Calculated properties

At the r2SCAN+rVV10 level, RbSCN [Pnma] shows an energy above hull of 62 meV/atom, a cohesive energy of 4.60 eV/atom and a density of 2.14 g/cm³.
According to mBEEF, the (10-10) surface of Mg3Y3Pd2Au [P-62m] (19.3 Å film) has a computed band gap of 0.00 eV.
According to r2SCAN, Sr2RuTaO6 [Fm-3m] has a field gradient Vzz (Sr) of 0.00 ×10²¹ V/m², a field gradient Vzz (Ru) of 0.00 ×10²¹ V/m², a field gradient Vzz (Ta) of 0.00 ×10²¹ V/m², a field gradient Vzz (O) of 4.60 ×10²¹ V/m², a field gradient's asymmetry (O) of 0.00 and a quadrupole coupling size (O) of 2.85 MHz.
According to r2SCAN, Na4UO5 [I4/m] (temperature: 300 K) has a lattice thermal conductivity of 5.1 W/(m K), an isotopically pure lattice thermal conductivity of 5.1 W/(m K), a lattice thermal conductivity in 100 nm grains of 3.4 W/(m K), a lattice thermal diffusivity of 1.9 mm²/s, an isochoric heat capacity of 2.67 MJ/(m³ K) and a heat capacity weighted anharmonic linewidth percent of frequency of 3.1.
At the optPBE-vdW level, K2HgSe2 [C2/m] shows a formation energy of -0.88 eV per atom.
At the r2SCAN+rVV10 level, HgCd4TeSe4 [I-4] shows a net magnetic moment of 0.00 μB per atom.
According to r2SCAN+U, CrP2O7 [C2/c] has an energy above hull of 41 meV/atom and a density of 3.29 g/cm³.
At the HSE06+D3(BJ) level, a substitutional zirconium impurity at the titanium site (ZrTi) in TiSn3S5Se3 [Pm] (substituted fraction x = 1/4) shows a computed widest gap near the Fermi level of 0.387 eV and a computed gap between filled and empty levels of 0.387 eV.
At the r2SCAN level, Sc3S2 [R-3m] shows a colour CIELAB (L*) of 76, a colour CIELAB (a*) of 4, a colour CIELAB (b*) of 19 and a colour CIELAB (C*) of 19.
At the r2SCAN+rVV10 and r2SCAN level, NbSe2Cl2 [P-1] shows a strongest infrared line of 274 cm-1, a strongest infrared line's intensity of 215 km/mol, a total infrared intensity of 520 km/mol and a highest polar longitudinal frequency of 355 cm-1.
According to PET-MAD-S 1.6+D3(BJ) (machine-learned potential), Ga8Se5S3 [P3m1] ((0001) biaxial strain, ε = -1%) has an energy relative to the unstrained cell of 1.967 meV/atom and a mean in-plane stress, positive in tension of -1.387 GPa.
At the HSE06 level, a substitutional aluminum impurity at the tin site (AlSn) in Mg2SnGeP4 [I-4] (remark: further charges may be stable) shows a transition level above valence band (0/-1) of 0.06 eV and a transition level below conduction band (0/-1) of 2.21 eV.